Calculated properties

GeSi<sub>2</sub> in #164; r²SCAN; cell volume (Z = 2) 125.3 Å³
Y<sub>3</sub>Au<sub>3</sub>Sb<sub>4</sub> in #220; r²SCAN; unit-cell volume 972.4 Å³; number of atoms in the cell 40; volume per atom 24.31 Å³
Ga2AlN3 in I-4m2; PET-MAD-S 1.6 (machine-learned potential); unit cell volume (Z = 2) 132.7 Å³
In<sub>4</sub>Al<sub>3</sub>GaO<sub>12</sub> in #2; B3LYP; volume of the conventional unit cell 204.2 Å³; number of formula units Z 1
CsNaTeSe in #156; GGA-PBEsol; unit-cell volume 155.5 Å³; number of atoms in the cell 4
ScPtNiSn in #216; r²SCAN; unit cell volume 263.3 Å³; number of atoms in the cell 16
InSbO<sub>4</sub> in #13; r²SCAN; volume of the unit cell 145.2 Å³; number of formula units Z 2
LiFe2F6 in R3; r²SCAN; unit cell volume (hexagonal axes) 311.9 Å³; number of formula units Z 3
Sc<sub>2</sub>Si<sub>2</sub>O<sub>7</sub> in #14; r²SCAN; unit-cell volume 250.4 Å³; number of formula units Z 2
La<sub>4</sub>Zn<sub>2</sub>In in #166; r2SCAN+SOC; volume of the unit cell (hexagonal axes, 21 atoms) 626.8 Å³; volume per atom 29.85 Å³
MnFe<sub>3</sub>Al<sub>4</sub> in #123; r²SCAN; conventional cell volume 104.4 Å³; number of atoms in the cell 8
marokite (CaMn<sub>2</sub>O<sub>4</sub>); vdW-DF3-opt2; volume of the unit cell 301.3 Å³; number of formula units Z 4; volume per atom 10.76 Å³
RbK3AcBi3S8 in R32; r2SCAN+rVV10; conventional cell volume (hexagonal axes) 1363 Å³; number of atoms in the cell 48
Ag<sub>2</sub>InBSe<sub>4</sub> in #82; PET-OMAD-S (machine-learned potential); volume of the conventional unit cell 365.1 Å³; number of formula units Z 2
TaWCo6 in P-6m2; LDA; unit cell volume (Z = 1) 88.51 Å³
CsYMnCl<sub>6</sub> in #162; GGA-PBEsol; cell volume V (18 atoms) 555.2 Å³; volume per atom 30.85 Å³
Cu<sub>2</sub>Au<sub>3</sub>Zn<sub>3</sub> in #189; r²SCAN; unit cell volume 122.2 Å³; number of formula units Z 1
Ba3AuSi2 in P21/c; r²SCAN; volume of the unit cell (24 atoms) 795.1 Å³; volume per atom 33.13 Å³
Cd<sub>2</sub>Pb<sub>3</sub>S<sub>3</sub>Se<sub>2</sub> in #44; GGA-PBEsol; unit cell volume (20 atoms) 487.6 Å³
In<sub>2</sub>GaP<sub>2</sub>Sb in #44; HSE; unit cell volume (12 atoms) 318.8 Å³; volume per atom 26.57 Å³
BrF<sub>3</sub> in #36; rVV10; unit cell volume 252.5 Å³; number of formula units Z 4
PrAgPb in P63mc; r²SCAN (remark: not the ground state); unit cell volume 161.1 Å³; number of atoms in the cell 6; volume per atom 26.85 Å³
In<sub>2</sub>Ga<sub>2</sub>AlSb<sub>5</sub> in #119; rev-vdW-DF2; unit cell volume (20 atoms) 654.5 Å³; volume per atom 32.73 Å³
W<sub>5</sub>Ag<sub>3</sub> in #12; EAM (force field); unit cell volume 271.3 Å³; number of atoms in the cell 16